La2BiN [P4/nmm, #129] by r²SCAN+rVV10 → absolute value of the nuclear quadrupole coupling constant of nitrogen 0.680 MHz, highest N NQR frequency 0.510 MHz
NpOI [P4/nmm] by r²SCAN+rVV10 → absolute value of the nuclear quadrupole coupling constant of iodine 62.4 MHz, highest I NQR frequency 18.5 MHz
Yb2TcH6 [Fm-3m, #225] by DFT-r2SCAN → absolute value of the nuclear quadrupole coupling constant of hydrogen 0.052 MHz, highest H NQR frequency 0.039 MHz
In4VCl6 [P4/mnc, #128] by r²SCAN+U+rVV10 → absolute value of the nuclear quadrupole coupling constant of vanadium 1.21 MHz, highest V NQR frequency 0.258 MHz
Cu2Cr2O7 [C2/c, #15] by r²SCAN+U → absolute value of the nuclear quadrupole coupling constant of chromium 20.3 MHz, highest Cr NQR frequency 10.3 MHz
Zn2In2Sn [P2/m, #10] by DFT-r2SCAN → absolute value of the nuclear quadrupole coupling constant of indium 19.6 MHz, highest In NQR frequency 3.25 MHz, principal component of the electric field gradient at the tin site -15.5 ×10²¹ V/m², η of the EFG at Sn 0.38
LaCo2SiC [Cmcm, #63] by DFT-r2SCAN → absolute value of the nuclear quadrupole coupling constant of cobalt 45.8 MHz, highest Co NQR frequency 9.68 MHz, principal component of the electric field gradient at the silicon site 1.87 ×10²¹ V/m², η of the EFG at Si 0.22, principal component of the electric field gradient at the carbon site -2.93 ×10²¹ V/m², η of the EFG at C 0.36
Ba4LaTiNb3O15 [P3m1] by DFT-r2SCAN → absolute value of the nuclear quadrupole coupling constant of titanium 10.6 MHz, highest Ti NQR frequency 2.27 MHz
NaCaNbO4 [Cmcm, #63] by DFT-r2SCAN → absolute value of the nuclear quadrupole coupling constant of calcium 1.78 MHz, highest Ca NQR frequency 0.346 MHz, principal component of the electric field gradient at the niobium site -2.47 ×10²¹ V/m², η of the EFG at Nb 0.79, absolute value of the nuclear quadrupole coupling constant of niobium 19.1 MHz, highest Nb NQR frequency 3.01 MHz
InSBr [P21/c] by r²SCAN+rVV10 → absolute value of the nuclear quadrupole coupling constant of sulfur 10.4 MHz, highest S NQR frequency 5.39 MHz, principal component of the electric field gradient at the bromine site -8.47 ×10²¹ V/m², η of the EFG at Br 0.59, absolute value of the nuclear quadrupole coupling constant of bromine 63.2 MHz, highest Br NQR frequency 33.4 MHz
BaCuGa [P2_13, #198] by DFT-r2SCAN → absolute value of the nuclear quadrupole coupling constant of copper 33.8 MHz, highest Cu NQR frequency 16.9 MHz, principal component of the electric field gradient at the gallium site 8.96 ×10²¹ V/m², η of the EFG at Ga 0.00, absolute value of the nuclear quadrupole coupling constant of gallium 37.0 MHz, highest Ga NQR frequency 18.5 MHz
MnCoAl2 [I4/mmm, #139] by DFT-r2SCAN → absolute value of the nuclear quadrupole coupling constant of cobalt 71.1 MHz, highest Co NQR frequency 15.2 MHz, principal component of the electric field gradient at the aluminum site -0.22 ×10²¹ V/m², η of the EFG at Al 0.00, absolute value of the nuclear quadrupole coupling constant of aluminum 0.783 MHz, highest Al NQR frequency 0.235 MHz
Ba2CoNbO6 [I4/mmm] by r²SCAN+U → absolute value of the nuclear quadrupole coupling constant of cobalt 116 MHz, highest Co NQR frequency 24.8 MHz, principal component of the electric field gradient at the niobium site 8.13 ×10²¹ V/m², η of the EFG at Nb 0.01, absolute value of the nuclear quadrupole coupling constant of niobium 62.9 MHz, highest Nb NQR frequency 10.5 MHz
Mn3CrS8 [R-3m] by r²SCAN+rVV10 → absolute value of the nuclear quadrupole coupling constant of chromium 6.79 MHz, highest Cr NQR frequency 3.88 MHz
InAlSb2 [P-4m2, #115] by r²SCAN+rVV10 → absolute value of the nuclear quadrupole coupling constant of aluminum 1.49 MHz, highest Al NQR frequency 0.448 MHz, principal component of the electric field gradient at the antimony site -2.88 ×10²¹ V/m², η of the EFG at Sb 0.67, absolute value of the nuclear quadrupole coupling constant of antimony 37.8 MHz, highest Sb NQR frequency 10.6 MHz
Zr2Co3Ga4 [Fmmm, #69] by DFT-r2SCAN → absolute value of the nuclear quadrupole coupling constant of gallium 24.8 MHz, highest Ga NQR frequency 13.1 MHz